Calculated properties

Task: estimate the r²SCAN+rVV10 result for a-Al0.54Hf0.25La0.21O1.62 (remark: a learned potential made the glass).
Answer: harmonic vibrational heat capacity per unit mass at 500 K 0.498 kJ/(kg K) and harmonic vibrational heat capacity per unit mass at 600 K 0.518 kJ/(kg K)

Q: What does r²SCAN+rVV10 give for amorphous hafnium silicon aluminum oxynitride (Si/(Hf+Si+Al) = 0.39, Al/(Hf+Si+Al) = 0.07, N/(N+O) = 0.5) (remark: a learned potential made the glass)?
A: The harmonic vibrational heat capacity per unit mass at 100 K is 0.124 kJ/(kg K), the harmonic vibrational heat capacity per unit mass at 150 K is 0.188 kJ/(kg K), the harmonic vibrational heat capacity per unit mass at 200 K is 0.243 kJ/(kg K), the harmonic vibrational heat capacity per unit mass at 250 K is 0.288 kJ/(kg K), the harmonic vibrational heat capacity per unit mass at 300 K is 0.324 kJ/(kg K) and the harmonic vibrational heat capacity per unit mass at 400 K is 0.373 kJ/(kg K).

Task: estimate the r²SCAN+rVV10 result for a-Se0.35As0.33Ge0.32 (remark: a learned potential made the glass).
Answer: harmonic vibrational heat capacity per unit mass at 100 K 0.222 kJ/(kg K), harmonic vibrational heat capacity per unit mass at 150 K 0.270 kJ/(kg K), harmonic vibrational heat capacity per unit mass at 200 K 0.293 kJ/(kg K), harmonic vibrational heat capacity per unit mass at 250 K 0.305 kJ/(kg K), harmonic vibrational heat capacity per unit mass at 300 K 0.312 kJ/(kg K) and harmonic vibrational heat capacity per unit mass at 400 K 0.320 kJ/(kg K)

Q: What does r²SCAN+rVV10 give for a-Se0.79Ga0.21 (remark: a learned potential made the glass)?
A: The harmonic vibrational heat capacity per unit mass at 100 K is 0.226 kJ/(kg K), the harmonic vibrational heat capacity per unit mass at 150 K is 0.269 kJ/(kg K), the harmonic vibrational heat capacity per unit mass at 200 K is 0.290 kJ/(kg K), the harmonic vibrational heat capacity per unit mass at 250 K is 0.301 kJ/(kg K), the harmonic vibrational heat capacity per unit mass at 300 K is 0.308 kJ/(kg K) and the harmonic vibrational heat capacity per unit mass at 400 K is 0.315 kJ/(kg K).

Q: What does r²SCAN+rVV10 give for amorphous carbon-hydrogen (86 at.% C and 14 at.% H, 2.165 g/cc) (remark: a learned potential made the glass)?
A: The harmonic vibrational heat capacity per unit mass at 500 K is 1.36 kJ/(kg K) and the harmonic vibrational heat capacity per unit mass at 600 K is 1.55 kJ/(kg K).

Task: estimate the r²SCAN+rVV10 result for a-Si0.72Ba0.28O1.72 (remark: a learned potential made the glass).
Answer: harmonic vibrational heat capacity per unit mass at 500 K 0.642 kJ/(kg K) and harmonic vibrational heat capacity per unit mass at 600 K 0.677 kJ/(kg K)

Q: What does r²SCAN+rVV10 give for amorphous As34Ge15Se51 (remark: a learned potential made the glass)?
A: The harmonic vibrational heat capacity per unit mass at 500 K is 0.319 kJ/(kg K) and the harmonic vibrational heat capacity per unit mass at 600 K is 0.321 kJ/(kg K).

Q: What does r²SCAN+rVV10 give for a-Ge0.44Se0.3Si0.26 (remark: a learned potential made the glass)?
A: The harmonic vibrational heat capacity per unit mass at 100 K is 0.226 kJ/(kg K), the harmonic vibrational heat capacity per unit mass at 150 K is 0.288 kJ/(kg K), the harmonic vibrational heat capacity per unit mass at 200 K is 0.324 kJ/(kg K), the harmonic vibrational heat capacity per unit mass at 250 K is 0.346 kJ/(kg K), the harmonic vibrational heat capacity per unit mass at 300 K is 0.359 kJ/(kg K) and the harmonic vibrational heat capacity per unit mass at 400 K is 0.374 kJ/(kg K).

Q: What does r²SCAN+rVV10 give for a-Hf0.37La0.31Al0.25Ba0.07O1.65 (remark: a learned potential made the glass)?
A: The harmonic vibrational heat capacity per unit mass at 500 K is 0.390 kJ/(kg K) and the harmonic vibrational heat capacity per unit mass at 600 K is 0.403 kJ/(kg K).

Task: estimate the r2SCAN meta-GGA result for Co0.6Hf0.19Nb0.16Si0.05 metallic glass (remark: a learned potential made the glass).
Answer: harmonic vibrational heat capacity per unit mass at 500 K 0.285 kJ/(kg K) and harmonic vibrational heat capacity per unit mass at 600 K 0.287 kJ/(kg K)

Q: What does r²SCAN+rVV10 give for a-La0.53Al0.31Ti0.16O1.58 (remark: a learned potential made the glass)?
A: The harmonic vibrational heat capacity per unit mass at 100 K is 0.191 kJ/(kg K), the harmonic vibrational heat capacity per unit mass at 150 K is 0.277 kJ/(kg K), the harmonic vibrational heat capacity per unit mass at 200 K is 0.343 kJ/(kg K), the harmonic vibrational heat capacity per unit mass at 250 K is 0.391 kJ/(kg K), the harmonic vibrational heat capacity per unit mass at 300 K is 0.427 kJ/(kg K) and the harmonic vibrational heat capacity per unit mass at 400 K is 0.473 kJ/(kg K).

Task: estimate the r²SCAN+rVV10 result for a-Hf0.51Zr0.29Lu0.12Ti0.08O1.94 (remark: a learned potential made the glass).
Answer: harmonic vibrational heat capacity per unit mass at 500 K 0.379 kJ/(kg K) and harmonic vibrational heat capacity per unit mass at 600 K 0.392 kJ/(kg K)

Q: What does r²SCAN+rVV10 give for a-Al0.8B0.2Ox (remark: a learned potential made the glass)?
A: The harmonic vibrational heat capacity per unit mass at 100 K is 0.225 kJ/(kg K), the harmonic vibrational heat capacity per unit mass at 150 K is 0.400 kJ/(kg K), the harmonic vibrational heat capacity per unit mass at 200 K is 0.558 kJ/(kg K), the harmonic vibrational heat capacity per unit mass at 250 K is 0.691 kJ/(kg K), the harmonic vibrational heat capacity per unit mass at 300 K is 0.799 kJ/(kg K) and the harmonic vibrational heat capacity per unit mass at 400 K is 0.952 kJ/(kg K).

Q: What does r²SCAN+rVV10 give for amorphous Ta59Y22Si19 oxide (remark: a learned potential made the glass)?
A: The harmonic vibrational heat capacity per unit mass at 100 K is 0.149 kJ/(kg K), the harmonic vibrational heat capacity per unit mass at 150 K is 0.218 kJ/(kg K), the harmonic vibrational heat capacity per unit mass at 200 K is 0.270 kJ/(kg K), the harmonic vibrational heat capacity per unit mass at 250 K is 0.311 kJ/(kg K), the harmonic vibrational heat capacity per unit mass at 300 K is 0.342 kJ/(kg K) and the harmonic vibrational heat capacity per unit mass at 400 K is 0.385 kJ/(kg K).

Task: estimate the r²SCAN+rVV10 result for amorphous As39Se42S19 (remark: a learned potential made the glass).
Answer: harmonic vibrational heat capacity per unit mass at 100 K 0.239 kJ/(kg K), harmonic vibrational heat capacity per unit mass at 150 K 0.290 kJ/(kg K), harmonic vibrational heat capacity per unit mass at 200 K 0.317 kJ/(kg K), harmonic vibrational heat capacity per unit mass at 250 K 0.332 kJ/(kg K), harmonic vibrational heat capacity per unit mass at 300 K 0.341 kJ/(kg K) and harmonic vibrational heat capacity per unit mass at 400 K 0.351 kJ/(kg K)

Q: What does r²SCAN+rVV10 give for a-Si0.59B0.23Ti0.18O1.89 (remark: a learned potential made the glass)?
A: The harmonic vibrational heat capacity per unit mass at 500 K is 0.970 kJ/(kg K) and the harmonic vibrational heat capacity per unit mass at 600 K is 1.03 kJ/(kg K).

Task: estimate the r²SCAN+rVV10 result for a-S0.56Si0.24Ag0.2 (remark: a learned potential made the glass).
Answer: harmonic vibrational heat capacity per unit mass at 100 K 0.269 kJ/(kg K), harmonic vibrational heat capacity per unit mass at 150 K 0.348 kJ/(kg K), harmonic vibrational heat capacity per unit mass at 200 K 0.401 kJ/(kg K), harmonic vibrational heat capacity per unit mass at 250 K 0.438 kJ/(kg K), harmonic vibrational heat capacity per unit mass at 300 K 0.462 kJ/(kg K) and harmonic vibrational heat capacity per unit mass at 400 K 0.492 kJ/(kg K)

Task: estimate the r²SCAN+rVV10 result for a-Si0.84Ba0.16O1.84 (remark: a learned potential made the glass).
Answer: harmonic vibrational heat capacity per unit mass at 500 K 0.754 kJ/(kg K) and harmonic vibrational heat capacity per unit mass at 600 K 0.800 kJ/(kg K)

Task: estimate the r2SCAN meta-GGA result for Co0.59Ni0.22Hf0.19 metallic glass (remark: a learned potential made the glass; some cells are partly ordered).
Answer: harmonic vibrational heat capacity per unit mass at 500 K 0.298 kJ/(kg K) and harmonic vibrational heat capacity per unit mass at 600 K 0.300 kJ/(kg K)

Q: What does r2SCAN meta-GGA give for amorphous Fe65B28C7 (remark: a learned potential made the glass)?
A: The harmonic vibrational heat capacity per unit mass at 100 K is 0.228 kJ/(kg K), the harmonic vibrational heat capacity per unit mass at 150 K is 0.338 kJ/(kg K), the harmonic vibrational heat capacity per unit mass at 200 K is 0.413 kJ/(kg K), the harmonic vibrational heat capacity per unit mass at 250 K is 0.465 kJ/(kg K), the harmonic vibrational heat capacity per unit mass at 300 K is 0.501 kJ/(kg K) and the harmonic vibrational heat capacity per unit mass at 400 K is 0.545 kJ/(kg K).

Q: What does r²SCAN+rVV10 give for a-La0.4Sr0.36Zr0.24O1.44 (remark: a learned potential made the glass)?
A: The harmonic vibrational heat capacity per unit mass at 100 K is 0.193 kJ/(kg K), the harmonic vibrational heat capacity per unit mass at 150 K is 0.273 kJ/(kg K), the harmonic vibrational heat capacity per unit mass at 200 K is 0.327 kJ/(kg K), the harmonic vibrational heat capacity per unit mass at 250 K is 0.363 kJ/(kg K), the harmonic vibrational heat capacity per unit mass at 300 K is 0.387 kJ/(kg K) and the harmonic vibrational heat capacity per unit mass at 400 K is 0.415 kJ/(kg K).

Q: What does r²SCAN+rVV10 give for amorphous aluminum hafnium lanthanum oxynitride (Hf/(Al+Hf+La) = 0.29, La/(Al+Hf+La) = 0.15, N/(N+O) = 0.13) (remark: a learned potential made the glass)?
A: The harmonic vibrational heat capacity per unit mass at 500 K is 0.489 kJ/(kg K) and the harmonic vibrational heat capacity per unit mass at 600 K is 0.510 kJ/(kg K).

Task: estimate the r²SCAN+rVV10 result for a-Se0.43Ge0.38In0.19 (remark: a learned potential made the glass).
Answer: harmonic vibrational heat capacity per unit mass at 500 K 0.294 kJ/(kg K) and harmonic vibrational heat capacity per unit mass at 600 K 0.296 kJ/(kg K)

Q: What does r²SCAN+rVV10 give for a-Zr0.86Ba0.14O1.86 (remark: a learned potential made the glass)?
A: The harmonic vibrational heat capacity per unit mass at 500 K is 0.504 kJ/(kg K) and the harmonic vibrational heat capacity per unit mass at 600 K is 0.520 kJ/(kg K).